Calculated properties

Al$_4$BaPt (Pmma)
functional: r²SCAN
average QTAIM atomic volume of Ba: 28.3 Å^3
average QTAIM atomic volume of Pt: 40.1 Å^3
average QTAIM atomic volume of Al: 15.8 Å^3

NbPd$_9$V$_2$ (P4/mmm)
functional: r²SCAN
volumetric mass density: 10.7 g/cm^3